{"compound": "(012) orthorhombic perovskite NaTaO3 surface", "space_group": "Pnma", "method": "r2SCAN", "surface energy [J/m²]": 1.3}
{"compound": "(111) Ti2ON2 surface", "space_group": "P1", "method": "r2SCAN+rVV10", "surface energy [J/m²]": 1.5}
{"compound": "(110) Zr3Ga5 surface", "space_group": "Cmcm", "method": "r2SCAN", "surface energy [J/m²]": 1.5}
{"compound": "(123) AgCuZnSnTe4 surface", "space_group": "I-4", "method": "r2SCAN+rVV10", "remark": "may be polar", "surface energy [J/m²]": 0.5}
{"compound": "Mn2PAs", "space_group": "Pmn21", "system": "(100) surface, 9.7 Å film", "method": "r2SCAN", "remark": "doubtful: it includes the strain energy of another functional's geometry", "surface energy [J/m²]": 1.2}
{"compound": "(112) Cu2TeSe2 surface", "space_group": "C2/m", "method": "r2SCAN+rVV10", "surface energy [J/m²]": 0.1}
{"compound": "ScHf3Si4", "space_group": "Pmm2", "system": "(100) surface", "method": "r2SCAN", "surface energy [J/m²]": 1.8}
{"compound": "(001) Tb2HfAl9 surface", "space_group": "P4/mmm", "method": "r2SCAN", "surface energy [J/m²]": 1.3}
{"compound": "VW", "space_group": "Cmmm", "system": "(112) surface", "method": "r2SCAN", "surface energy [J/m²]": 3.4}
{"compound": "(210) NiSbS surface", "space_group": "P213", "system": "terminated by 2 Sb over Ni", "method": "r2SCAN", "surface energy [J/m²]": 0.8}
{"compound": "ScVCoB6", "space_group": "Pbam", "system": "(001) surface, no spin", "method": "r2SCAN", "surface energy [J/m²]": 3.3}
{"compound": "(10-10) In2Se surface", "space_group": "P-3m1", "system": "film thickness 10.5 Å", "method": "PBEsol", "surface energy [J/m²]": 0.3}
{"compound": "(131) MgCr2O4 surface", "space_group": "Cmcm", "system": "terminated by a half-occupied layer of O over a half-occupied layer of MgO, a half-occupied layer of Cr2O, a half-occupied layer of MgO, a half-occupied layer of O and O", "method": "r2SCAN+U", "surface energy [J/m²]": 1.7}
{"compound": "(010) Zr3Te4 surface", "space_group": "Cmmm", "method": "r2SCAN", "surface energy [J/m²]": 0.2}
{"compound": "(331) YNi4Sn surface", "space_group": "F-43m", "system": "spin polarization neglected", "method": "r2SCAN", "surface energy [J/m²]": 1.6}
{"compound": "(210) NbCoB2 surface", "space_group": "Pnma", "system": "spin polarization neglected", "method": "PBEsol", "surface energy [J/m²]": 3.1}